When Sc3Cu6Ga5 (No. 71) is calculated with r²SCAN, the unscreened plasma energy of the conduction electrons is 4.26 eV, the smallest eigenvalue of the unscreened plasma frequency tensor is 3.25 eV, the lowest plasmon energy is 14.36 eV, the plasmonic figure of merit −ε′/ε″ at 633 nm is 0.47, the fraction of incident sunlight absorbed by an opaque specimen is 38 % and the daylight transmittance of a 10 nm film is 33 %.
We ran r2SCAN+rVV10 on P2S3 (No. 14) and found that its me* is 1.80 mₑ.
When Fr2LiAl3F12 (No. 166) is calculated with r²SCAN, the electron effective mass for density of states calculations is 0.45 mₑ, the effective density of states for electrons at T = 300 K is 7.6e+18 cm⁻³, the ΔE to next CB is 2.09 eV, the effective hole mass is 19 mₑ, the density of states effective mass of holes is 40 mₑ and the effective DOS Nv (T = 300 K) is 6.4e+21 cm⁻³.
When Sc6As2P3S (No. 12) is calculated with r²SCAN, the elastic stiffness C11 is 217 GPa, the elastic stiffness C12 is 39.6 GPa, the elastic stiffness C13 is 43.0 GPa, the elastic stiffness C22 is 188 GPa, the elastic stiffness C23 is 71.1 GPa and the elastic stiffness C33 is 183 GPa.
When YbFeO4 (No. 141) is calculated with r2SCAN+U, the size of the spin moment per ytterbium atom with spin-orbit interaction included is 0.80 μB, the size of the spin moment per iron atom with spin-orbit interaction included is 2.48 μB and the total spin magnetic moment with spin-orbit coupling is 2.12 μB per formula unit.
We ran PET-OMAD-S (machine-learned potential) on an aluminum dopant on a silicon site in Sr2AgGeSi2 (No. 69) (1 out of 8) and found that its ΔE_sub is 0.43 eV.
We ran r²SCAN on Y2NiAs2 (P63/mmc) and found that its width of the photon-energy range with hyperbolic dispersion is 0.16 eV and its mean ε2 over 800–2500 nm (interband only, no Drude term) is 13.
We ran r2SCAN+rVV10 on Pnnm NiSb2(101)/R3m RbIO3(11-20) and found that its shortest interatomic distance across the interface is 2.18 angstrom and its interface dipole potential is 0.11 eV.
We ran HISS on Ag9Cu (No. 10) and found that its theoretical Eg is 0.00 eV.
We ran band alignment in G0W0 (on r2SCAN's bands) on LiLa3SiS7(10-10) (No. 173) (against: water) (remark: about 1.1 eV more on a face of like energy) and found that its G₀W₀ band-edge margin for HER at pH 7 is 0.54 eV.
When Sr4S3O (C2/m) is calculated with PET-MAD-S 1.6 (machine-learned potential), the polycrystalline shear modulus in the Voigt-Reuss-Hill approximation is 27.38 GPa, the Young's modulus (Voigt–Reuss–Hill average) is 70.16 GPa, the ν_VRH is 0.281, the longitudinal wave speed cL in a polycrystal is 4.825 km/s, the aggregate shear-wave velocity VS is 2.663 km/s and the elastic-constant Debye temperature TD is 302.7 K.
We ran r²SCAN on LaFeGe2 (No. 2) and found that its La 5d projected DOS at the Fermi level (states/eV per La atom) is 0.36, its La 4f projected DOS at the Fermi level (states/eV per La atom) is 0.069, its Fe 3d projected DOS at the Fermi level (states/eV per Fe atom) is 0.74, its Ge 4s projected DOS at the Fermi level (states/eV per Ge atom) is 0.028 and its Ge 4p projected DOS at the Fermi level (states/eV per Ge atom) is 0.16.
When Cs4Na2Li2TeSe3 (Fmm2) (at 6 GPa) is calculated with HSE06, the theoretical Eg is 3.00 eV.
We ran r2SCAN+U+rVV10 shifted to the HSE06 gap on KNiIrBr6 (No. 149) and found that its lowest photon energy with direct absorption coefficient α_dir ≥ 1 μm⁻¹ is 3.25 eV, its theoretical absorption onset relative to the band gap is 0.12 eV, its lowest photon energy with direct absorption coefficient α_dir ≥ 10 μm⁻¹ is 3.57 eV, its linear absorption coefficient (direct transitions, 589 nm) is 0.00 per μm and its theoretical maximum power conversion efficiency of a 0.5 μm thick solar cell from direct absorption is 2.4 %.
We ran r²SCAN on Hf3Si (No. 223) and found that its per-atom electron population of the occupied Hf(5d) states is 3.1, its occupied Hf 5d band centre relative to EF is -1.85 eV, its per-atom electron population of the occupied Si(3p) states is 3.0 and its occupied Si 3p band centre relative to EF is -3.29 eV.
We ran r²SCAN on the 119Sn Mössbauer spectrum of Ba3Au2Sn4 (No. 12) and found that its ⟨δ⟩ relative to CaSnO3 or SnO2 is 2.00 mm/s.
We ran HSE06 on an indium–oxygen divacancy in InGaZnO4 (No. 10) (atomically ordered alloy) (remark: the host may rearrange around v_In–v_O(+2); a lower state of v_In–v_O(+2) may be missing; shallow levels aren't counted) and found that its maximum stable charge is 2 e.
We ran r2SCAN+SOC on TeSe2 (C2) and found that its r2SCAN+SOC band gap is 0.68 eV.
We ran PBEsol on Sr2Ge4Te5S (No. 12) (remark: doubtful) and found that its mh* (harmonic average over directions) is 0.143 mₑ.
We ran r2SCAN+rVV10 shifted to the HSE06 gap on CsGeBr2F (No. 8) and found that its theoretical absorption onset relative to the band gap is 0.02 eV, its lowest photon energy with direct absorption coefficient α_dir ≥ 10 μm⁻¹ is 2.91 eV, its linear absorption coefficient (direct transitions, 589 nm) is 0.00 per μm and its theoretical maximum power conversion efficiency of a 0.5 μm thick solar cell from direct absorption is 10.3 %.
When La2Cu2O5 (C2/m) is calculated with r2SCAN shifted to the HSE06 gap, the theoretical absorption onset relative to the band gap is 0.31 eV, the lowest photon energy with direct absorption coefficient α_dir ≥ 10 μm⁻¹ is 3.26 eV, the linear absorption coefficient (direct transitions, 589 nm) is 0.00 per μm and the theoretical maximum power conversion efficiency of a 0.5 μm thick solar cell from direct absorption is 2.2 %.
When a magnesium dopant on a hafnium site adjacent to an interstitial hydrogen atom in monoclinic HfO2 is calculated with HSE06, the metastable (0/-) CTL above the VBM is 0.70 eV, the metastable (0/-) CTL below the CBM is 4.99 eV, the metastable (2-/3-) CTL above the VBM is 3.53 eV and the metastable (2-/3-) CTL below the CBM is 2.16 eV.
We ran r²SCAN on Hf2PN (No. 194) and found that its EFG tensor eigenvalue Vzz for Hf is -2.77 ×10²¹ V/m², its quadrupole asymmetry parameter for hafnium is 0.00, its magnitude of the Hf quadrupole coupling constant is 226 MHz, its highest pure quadrupole resonance frequency of hafnium is 48.4 MHz, its EFG tensor eigenvalue Vzz for P is 0.62 ×10²¹ V/m² and its quadrupole asymmetry parameter for phosphorus is 0.00.
When Y3BSe2 (No. 70) is calculated with r²SCAN, the per-atom electron population of the occupied Y(4d) states is 1.9, the per-atom electron population of the occupied B(2p) states is 2.7, the occupied B 2p band centre relative to EF is -0.57 eV, the per-atom electron population of the occupied Se(4p) states is 4.7 and the occupied Se 4p band centre relative to EF is -3.80 eV.